Calculated properties

| formula | functional | conventional cell volume (14 atoms) [Å³] |
|---|---|---|
| K2NiF4-type Rb2CdCl4 | PBEsol | 431.3 |